| Compound | Space group | Functional | Resistivity rise at 300 K [% per K] | Resistivity at 77 K [μΩ cm] | Resistivity of 8nm wire along best of three axes at 300 K [μΩ cm] | Current weighted mean free path at 300 K [nm] | Drude lifetime at 300 K [fs] | Electronic thermal conductivity by Wiedemann Franz at 300 K [W/(m K)] |
|---|---|---|---|---|---|---|---|---|
| LaNiZn | P-62m | r²SCAN | 0.34 | 16 | 59 | 2.4 | 5.0 | 9.9 |
| Au2GaMg | P6_3/mmc | r²SCAN | 0.35 | 1.7 | 17 | 17 | 13 | 85 |
| BaPdPtSb2 | I4/mmm | r²SCAN | 0.35 | 7.4 | 45 | 8.1 | 9.6 | 20 |
| SbSnV6 | Pm-3 | r²SCAN | 0.38 | 13 | 120 | 1.7 | 5.5 | 7.3 |
| In7Mg | Fm-3m | r²SCAN | 0.34 | 3.0 | 27 | 8.1 | 5.4 | 57 |
| Th | Fm-3m | r²SCAN | 0.34 | 2.8 | 21 | 6.0 | 7.4 | 58 |
| Sc8CN3 | R-3m | r²SCAN | 0.45 | 1.6 | 31 | 6.2 | 17 | 28 |
| CaIr2Ge2 | I4/mmm | PBEsol + spin-orbit coupling | 0.36 | 2.9 | 27 | 11 | 17 | 42 |
| ZrTiTe4 | P2/m | PBEsol + spin-orbit coupling | 0.36 | 9.8 | 65 | 5.1 | 9.8 | 13 |
| AgAl2LaPt | P4/nmm | r²SCAN | 0.35 | 6.8 | 38 | 4.2 | 7.0 | 21 |
| Pt6Si5 | P21/m | PBEsol | 0.35 | 8.9 | 30 | 8.3 | 12 | 17 |
| IrB | Cmcm | PBEsol + spin-orbit coupling | 0.39 | 2.1 | 24 | 28 | 34 | 58 |